Calculated properties

crystal & space group & method & unit cell volume [Å³] & number of formula units Z & volume per atom [Å³] \\
\hline
Ti2SiC & P4/mmm & r2SCAN & 53.15 & 1 & 13.29 \\